Calculated properties

We ran r²SCAN+rVV10 on La₂AgAlSe₅ (Cmc2₁, orthorhombic) and found that its electron mass (along a) is 0.48 m_e, its electron mass (along c) is 1.6 m_e and its electron mass (along b) is 7.0 m_e. We ran r²SCAN+rVV10 on PSeCl (C2/m) and found that its electron mass (along b) is 0.13 m_e, its electron mass (at 7° from c) is 1.1 m_e and its electron mass (at 7° from the normal to the bc plane) is 4.9 m_e. When Pb₂HgO₂(SO₄) (P1̄, triclinic) is calculated with r²SCAN+rVV10, the electron mass (at 18° from [01−1]) is 0.61 m_e, the electron mass (at 12° from [1−1−1]) is 0.65 m_e and the electron mass (at 17° from [110]) is 1.2 m_e. We ran r²SCAN+rVV10 on ThS2Br2 (P-1) and found that its electron mass (at 23° from [01−1]) is 11 m_e, its electron mass (at 22° from a) is 19 m_e and its electron mass (at 17° from [011]) is 28 m_e. We ran r²SCAN+U on NiGeO₃ (R3̄, rhombohedral) and found that its electron mass (in the ab plane) is 0.32 m_e and its electron mass (along c) is 0.34 m_e. When KAgMnI₄ (I4̄, tetragonal) is calculated with r²SCAN+U+rVV10, the electron mass (in the ab plane) is 0.57 m_e and the electron mass (along c) is 0.87 m_e. We ran r²SCAN on Ag₂Sc₂HfS₆ (P3̄1m, trigonal) and found that its electron mass (in the ab plane) is 0.57 m_e and its electron mass (along c) is 0.92 m_e. We ran r²SCAN on Rb₂XeF₈ (Imm2, orthorhombic) and found that its electron mass (along a) is 2.2 m_e and its electron mass (along b) is 11 m_e. When Li₂MgHfSe₄ (P2/m, monoclinic) is calculated with r²SCAN, the electron mass (along b) is 0.21 m_e, the electron mass (along [101]) is 0.71 m_e and the electron mass (along [10−1]) is 17 m_e. When PbCe2Cl2 (P-3m1) is calculated with r²SCAN+rVV10, the electron mass (in the ab plane) is 4.2 m_e and the electron mass (along c) is 2.8 m_e. We ran r²SCAN+rVV10 on SrAu₂GeSe₂S₂ (C2, monoclinic) and found that its electron mass (at 5° from c) is 0.25 m_e, its electron mass (along b) is 0.33 m_e and its electron mass (at 5° from the normal to the bc plane) is 0.38 m_e. We ran r²SCAN on SeO₂ (P4₁2₁2, tetragonal) and found that its electron mass (in the ab plane) is 7.2 m_e and its electron mass (along c) is 1.1 m_e.